Computed values

| compound | space group | functional | remark | result |
|---|---|---|---|---|
| Ga<sub>4</sub>Sb<sub>3</sub>P | P-43m, No. 215 | PET-OMat-S (machine-learned potential) | - | volume of the conventional unit cell 220.6 Å³; number of atoms in the cell 8 |
| SnTe | F-43m | PET-OMAD-S (machine-learned potential) | - | unit cell volume (Z = 4) 354.7 Å³ |
| Zr<sub>4</sub>Cr<sub>2</sub>Ti<sub>5</sub>Mn | Amm2, No. 38 | DFT (PBEsol) | - | unit-cell volume 403.4 Å³; number of atoms in the cell 24; volume per atom 16.81 Å³ |
| Fe4Co2BP2 | Amm2 | r2SCAN meta-GGA | - | unit-cell volume (18 atoms) 184.9 Å³ |
| Ba<sub>24</sub>Bi<sub>15</sub>O<sub>60</sub>(NO<sub>4</sub>) | R3m, No. 160 | r2SCAN meta-GGA | - | unit cell volume (hexagonal axes) 5688 Å³; number of atoms in the cell 312 |
| CsCl-type titanium aluminide | - | HSE06 hybrid DFT | - | volume of the unit cell 31.61 Å³; number of formula units Z 1 |
| Cs<sub>4</sub>AgInH<sub>8</sub> | Cmmm, No. 65 | PET-OMAD-S (machine-learned potential) | - | unit cell volume 684.3 Å³; number of atoms in the cell 28; volume per atom 24.44 Å³ |
| LaNiSi | I4<sub>1</sub>md, No. 109 | DFT (PBE) | - | unit cell volume (Z = 4) 246.2 Å³ |
| Hf<sub>5</sub>Ir<sub>3</sub>B | P6<sub>3</sub>/mcm, No. 193 | DFT (PBEsol) | - | unit cell volume 303.7 Å³; number of formula units Z 2 |
| GeTiO<sub>4</sub> | P312, No. 149 | DFT (PBEsol) | - | volume of the unit cell 256.8 Å³; number of atoms in the cell 12 |
| CsZnTlF<sub>4</sub> | I4mm, No. 107 | SevenNet-0 (machine-learned potential) | - | unit cell volume 271.5 Å³; number of formula units Z 2 |
| Zr<sub>2</sub>MoPd | P4/mmm, No. 123 | r2SCAN meta-GGA | - | volume of the conventional unit cell 74.09 Å³; number of atoms in the cell 4 |
| PbCdTe<sub>2</sub> | R-3m, No. 166 | PET-OMat-S (machine-learned potential) | - | cell volume (hexagonal axes, 12 atoms) 384.3 Å³ |
| indium | R-3m, No. 166 | SevenNet-0 (machine-learned potential) | - | unit cell volume (hexagonal axes, 3 atoms) 82.96 Å³ |
| Al<sub>2</sub>InGaAsSb<sub>3</sub> | Amm2, No. 38 | r2SCAN meta-GGA | - | cell volume V 465.2 Å³; number of formula units Z 2 |
| Ca<sub>2</sub>Zn<sub>2</sub>Al | Immm, No. 71 | DFT (PBEsol) | - | unit-cell volume (Z = 2) 222.8 Å³ |
| bixbyite yttria | - | DFT (PBE) | - | unit cell volume 1211 Å³; number of atoms in the cell 80 |
| TaPO | P2<sub>1</sub>/c, No. 14 | DFT (PBEsol) | - | unit cell volume 167.3 Å³; number of formula units Z 4; volume per atom 13.94 Å³ |
| Hf<sub>4</sub>Zr<sub>2</sub>Ni<sub>3</sub>Pt<sub>3</sub>Ge<sub>6</sub> | Pmm2, No. 25 | r2SCAN meta-GGA | - | cell volume V 323.9 Å³; number of atoms in the cell 18 |
| iron(II) chloride | P4<sub>2</sub>/mnm, No. 136 | PET-OMat-S (machine-learned potential) | not the ground state | unit cell volume (6 atoms) 126.8 Å³ |
| Cu<sub>4</sub>Cd<sub>2</sub>SnSiS<sub>2</sub>Se<sub>6</sub> | Cm, No. 8 | r2SCAN meta-GGA | - | unit-cell volume (32 atoms) 723.7 Å³ |
| Ag<sub>2</sub>CdS<sub>2</sub> | P2<sub>1</sub>/c, No. 14 | r2SCAN meta-GGA | - | cell volume V (10 atoms) 206.3 Å³ |
| NaGaSi | P63/mmc | HSE06 hybrid DFT | - | volume of the unit cell (Z = 2) 137.5 Å³ |
| MgZn7Pd2O10 | Pmm2 | r2SCAN meta-GGA | - | volume of the unit cell 239.4 Å³; number of atoms in the cell 20; volume per atom 11.97 Å³ |